Q: What does GFN1-xTB (tight binding) give for tetragonal Pd7Ta (No. 139)?
A: The softest optical mode frequency at q = 0 (negative if unstable) is 76.57 1/cm.

Q: What does r2SCAN+U+rVV10 give for monoclinic Al2CuO12Se4 (No. 14)?
A: The atomic volume is 13.0 Å³/atom.